According to LAK, Nb4AlC3 MAX phase has a cell volume of 212.0 Å³ and a number of formula units Z of 2. At the r2SCAN+rVV10 level, tetragonal Ba3Sb2 (space group I-42d) shows a cell volume of 3474 Å³ and a number of atoms in the cell of 80. At the AM05 level, zinc-blende Si0.5Ge0.5 (space group F-43m) shows a cell volume of 172.9 Å³ and a number of atoms in the cell of 8. At the MACE-MPA-0 (machine-learned potential) level, monoclinic Sc3Al3P2O6 (space group C2/m) shows a cell volume (Z = 2) of 361.3 Å³. According to r2SCAN meta-GGA, cubic Li2CuP (space group F-43m) has a cell volume of 188.0 Å³ and a number of formula units Z of 4. According to optPBE-vdW, trigonal NbPt4Se8Te2 (space group P3m1) has a cell volume (Z = 1) of 357.8 Å³. According to PBE+U, K14Mn2O9 (space group P-3) has a cell volume (Z = 1) of 535.5 Å³ and a volume per atom of 21.42 Å³. At the GGA-PBEsol level, tetragonal Pd4CuAl3 (space group P4/mmm) shows a cell volume (Z = 1) of 110.0 Å³ and a volume per atom of 13.75 Å³. At the PET-OMat-S (machine-learned potential) level, rhombohedral MgMnC2O6 (space group R-3) shows a cell volume (hexagonal axes) of 305.8 Å³, a number of formula units Z of 3 and a volume per atom of 10.19 Å³. At the HSE03 level, orthorhombic Hf3ZrV4Sn4 (space group Amm2) (remark: doubtful: the cells may differ in a second way, such as a distortion that only some of them made, so their differences needn't come from the stated change) shows a cell volume of 460.4 Å³ and a number of atoms in the cell of 24. According to GGA-PBEsol, Sr3CaHg4O8 (space group Pm) has a cell volume (16 atoms) of 243.3 Å³. According to GGA-PBEsol, monoclinic La2LuYO6 (space group Pm) has a cell volume of 143.7 Å³ and a number of atoms in the cell of 10.